First-principles data

compound & symmetry & case & method & remark & result & measured \\
\hline
monoclinic HgZn₂Sb₃ & P2₁/c & - & r2SCAN & - & mass per unit volume 7.02 g/cm^3; cohesive energy of the solid 1.86 eV atom⁻¹ & - \\
Ni2VPb & Cmmm & - & r2SCAN & - & mass per unit volume 9.41 g/cm^3; cohesive energy of the solid 4.19 eV atom⁻¹; density of states at the Fermi level 0.624 per eV per atom & - \\
orthorhombic GdCo₂CmO₆ & Pmc2₁ & - & r²SCAN+U & - & mass per unit volume 9.56 g/cm^3; M_tot 0.00 μB per formula unit; ΔEf with SOC -2.467 eV atom⁻¹ & - \\
tetragonal Li₂Cu₄TiWTe₈ & I4̄m2 & - & r2SCAN & - & mass per unit volume 5.49 g/cm^3; decomposition energy (negative if stable) 23 meV per atom; cohesive energy of the solid 3.53 eV atom⁻¹ & - \\
CGe3 & P-4m2 & - & r2SCAN & - & mass per unit volume 5.640 g/cm^3; average nearest-neighbor distance 2.166 Å; cell length a 3.604 Å; unit cell dimension c 5.213 Å; average distance from the C site to its 4 nearest neighbors 2.102 Å & - \\
orthorhombic CeIrIn₂ & Cmcm & - & r2SCAN & - & mass per unit volume 10.2 g/cm^3 & - \\
cadmium metagermanate perovskite & Pnma & - & r2SCAN & - & mass per unit volume 7.54 g/cm^3; decomposition energy (negative if stable) 82 meV per atom; cohesive energy of the solid 4.26 eV atom⁻¹ & CdGeO3 (diopside type, C2/c): density 5.7 g/cm³ (direct density measurement) \\
rhombohedral CaBiFeTiO₆ & R3 & - & r²SCAN+U & - & mass per unit volume 6.21 g/cm^3 & - \\
monoclinic ordered LaI₁.₅Cl₁.₅ & Cm & - & r2SCAN & - & mass per unit volume 4.58 g/cm^3; decomposition energy (negative if stable) 40 meV per atom; cohesive energy of the solid 4.19 eV atom⁻¹ & - \\
hexagonal V₂NP & P6₃/mmc & - & r2SCAN & - & mass per unit volume 5.592 g/cm^3; average nearest-neighbor distance 2.135 Å; cell length a 3.040 Å; unit cell dimension c 10.89 Å; average distance from the P site to its 6 nearest neighbors 2.442 Å & - \\
tetragonal Sr₃MnAsF₅ & P4/nmm & - & r²SCAN+U & - & mass per unit volume 4.58 g/cm^3; decomposition energy (negative if stable) -85 meV per atom & - \\
Pb7Se3Te4 & R-3m & R-3m order with 14% unlike pairs & r2SCAN & - & mass per unit volume 8.027 g/cm^3; average nearest-neighbor distance 3.179 Å; cell length a 4.513 Å; unit cell dimension c 77.31 Å & - \\
MgNH & P6/m & - & r2SCAN & - & mass per unit volume 1.84 g/cm^3 & - \\
monoclinic In₅GaAl₂N₄P₄ & Pm & - & r2SCAN & - & mass per unit volume 4.952 g/cm^3; average nearest-neighbor distance 2.121 Å; cell length a 6.484 Å; b lattice parameter 3.728 Å; unit cell dimension c 12.36 Å; lattice parameter β (conventional cell) 99.96 degrees & - \\
tetragonal La₂TiPd₃Sn₄ & P4̄m2 & - & r2SCAN & - & mass per unit volume 8.05 g/cm^3 & - \\
rhombohedral Pt₃ZnB & R3̄m & - & r2SCAN & - & mass per unit volume 15.42 g/cm^3; decomposition energy (negative if stable) -2 meV per atom; cohesive energy of the solid 5.37 eV atom⁻¹; density of states at the Fermi level 0.17 per eV per atom & - \\
Zr2Ru3Si4 & C2/c & - & r2SCAN & - & mass per unit volume 7.44 g/cm^3; decomposition energy (negative if stable) -58 meV per atom; cohesive energy of the solid 6.35 eV atom⁻¹; density of states at the Fermi level 0.31 per eV per atom & - \\
a-Ge₁₁As₃₀Te₅₉ & - & - & r²SCAN+rVV10 & a learned potential made the glass & dens. 5.33 g/cm^3 & - \\
orthorhombic GeSbSe₄ & Imm2 & - & r²SCAN+rVV10 & - & mass per unit volume 4.98 g/cm^3; decomposition energy (negative if stable) 24 meV per atom; cohesive energy of the solid 3.19 eV atom⁻¹ & - \\
amorphous Hf46Al30Si24 oxide & - & - & r²SCAN+rVV10 & a learned potential made the glass & dens. 6.11 g/cm^3 & - \\
trigonal Ir₂WO₆ & P3̄1m & - & r²SCAN+U & - & mass per unit volume 11.57 g/cm^3; decomposition energy (negative if stable) 212 meV per atom; density of states at the Fermi level 0.03 per eV per atom & - \\
Pb4Cu2Se3S2 & C2/m & no spin & r2SCAN & - & mass per unit volume 7.47 g/cm^3; cohesive energy of the solid 3.46 eV atom⁻¹ & - \\
orthorhombic ScPdB & Pmmm & - & r2SCAN & - & mass per unit volume 6.71 g/cm^3; decomposition energy (negative if stable) 72 meV per atom; cohesive energy of the solid 5.61 eV atom⁻¹; density of states at the Fermi level 0.37 per eV per atom & - \\
orthorhombic VWIrRh₅ & Amm2 & - & r2SCAN & - & mass per unit volume 14.15 g/cm^3; average nearest-neighbor distance 2.665 Å; cell length a 4.320 Å; b lattice parameter 5.427 Å; unit cell dimension c 9.424 Å; W–neighbour distance averaged over the 12 closest atoms 2.694 Å & - \\